Calculated properties

formula; space group; theory; remark; decomposition energy (negative if stable) [meV atom⁻¹]
orthorhombic Li5BiS4; Immm; hybrid DFT (HSE06); with spin-orbit coupling; 52
V2MoSe6; P63/mmc; r2SCAN+rVV10; -; 7